First-principles data

Task: estimate the DFT-PBEsol result for LaZrAs2 (R-3m, No. 166).
Answer: conventional cell volume (hexagonal axes, Z = 3) 281.9 Å³ and volume per atom 23.49 Å³